Simulation summary

r²SCAN + spin-orbit coupling run on monoclinic GaAlS3 (space group Cc, monoclinic), positive charge carriers (holes) finished: Seebeck coefficient at 900 K (doping 1e+18 per cm³) = 762 μV/K, Seebeck coefficient at 900 K (doping 1e+19 per cm³) = 564 μV/K, Seebeck coefficient at 900 K (doping 1e+20 per cm³) = 366 μV/K, Seebeck coefficient at 900 K (doping 1e+21 per cm³) = 169 μV/K
r2SCAN meta-GGA run on trigonal Y3P2Te (space group P-3m1, trigonal) finished: field gradient Vzz (P) = 0.42 ×10²¹ V/m², field gradient's asymmetry (P) = 0.00, field gradient Vzz (Te) = 5.60 ×10²¹ V/m², field gradient's asymmetry (Te) = 0.00
HSE06 hybrid DFT run on tetragonal Ag2MgGeTe4 (space group I-42m, tetragonal), (001) facet, terminated by a half-occupied layer of Ag over 2 Te, from the bulk band edges finished: surface electron affinity = 4.28 eV
r²SCAN + spin-orbit coupling run on Cs2Mg(H2P2O7)2·2H2O (space group P-1), holes (remark: The holes are so heavy that they may hop rather than move in bands, which the calculation assumes) finished: Seebeck coefficient at 300 K (doping 1e+18 per cm³) = 780 μV/K, Seebeck coefficient at 300 K (doping 1e+19 per cm³) = 582 μV/K, Seebeck coefficient at 300 K (doping 1e+20 per cm³) = 382 μV/K, Seebeck coefficient at 300 K (doping 1e+21 per cm³) = 177 μV/K
r2SCAN meta-GGA run on monoclinic Na2HfSeS2 (space group C2/m, monoclinic) finished: mean Bader basin volume (Na) = 9.2 Å³, mean Bader basin volume (Hf) = 12.7 Å³, mean Bader basin volume (Se) = 35.9 Å³, mean Bader basin volume (S) = 32.1 Å³
r2SCAN meta-GGA run on trigonal LaAuAs (space group P3m1, trigonal) finished: states at the Fermi level per eV per atom of its element (La 5d) = 0.94, states at the Fermi level per eV per atom of its element (La 4f) = 0.10, states at the Fermi level per eV per atom of its element (Au 5d) = 0.080, states at the Fermi level per eV per atom of its element (As 4s) = 0.023, states at the Fermi level per eV per atom of its element (As 4p) = 0.16
DFT (PBEsol) run on Ba2V2Se2OF2 (space group I4/mmm), -1.5% uniaxial strain along [100] (remark: not the ground state; doubtful) finished: lowest optical phonon at the zone centre (negative if imaginary) = -122.2 cm⁻¹
r2SCAN meta-GGA run on tetragonal Y2ZrGa9 (space group P4/mmm, tetragonal) finished: permittivity at 633 nm (ε1) = -8.8, permittivity at 633 nm (ε2) = 31
r²SCAN+D3(BJ) run on rhombohedral COS (space group R3m, rhombohedral) finished: shear modulus (Hill average) = 3.98 GPa, Young's modulus (Hill average) = 10.01 GPa, elastic constant C11 = 10.97 GPa, elastic constant C12 = 4.67 GPa, elastic constant C13 = 0.81 GPa
r2SCAN meta-GGA run on tetragonal ScNbNi4Al2 (space group P4/mmm, tetragonal) finished: reflectance (450 nm) = 46 %, reflectance (550 nm) = 47 %, reflectance (633 nm) = 43 %, reflectance (650 nm) = 43 %
HISS run on orthorhombic Ga2Al2N3As (space group Cmm2, orthorhombic) (remark: without LO-TO splitting) finished: highest zone-center phonon frequency = 613 cm-1
r2SCAN meta-GGA run on orthorhombic Pt2InGe (space group Pmmn, orthorhombic) finished: states at Fermi level with spin-orbit coupling = 0.34 per eV per atom
r2SCAN meta-GGA run on rhombohedral Sr2Pt6GaB (space group R-3m, rhombohedral) finished: bulk modulus = 136 GPa
HISS run on Hf2TaSSe5, neutral hafnium vacancy (next to 2 S and 4 Se) in a sheet, simulation box of 27 atoms (remark: doubtful) finished: density of states within about 0.4 eV of the Fermi level = 0.193 states/eV per atom
HSE06 hybrid DFT run on wurtzite AlN (space group P63mc), N vacancy finished: transition level above valence band (+3/+2) = 0.82 eV, transition level below conduction band (+3/+2) = 4.78 eV, transition level above valence band (+2/+1) = 0.93 eV, transition level below conduction band (+2/+1) = 4.67 eV, transition level above valence band (+1/0) = 4.24 eV, transition level below conduction band (+1/0) = 1.36 eV
r2SCAN meta-GGA run on scheelite CaWO4, 300 K finished: median free path (heat carriers) = 11 nm, median speed (heat carriers) = 2.3 km/s, median lifetime (heat carriers) = 4.7 ps